[r2SCAN] monoclinic Ba₃Sc₂(PO₄)₄ in #14: average Bader charge of Ba = 1.69 e, average Bader charge of Sc = 2.21 e, average Bader charge of P = 3.87 e, average Bader charge of O = -1.56 e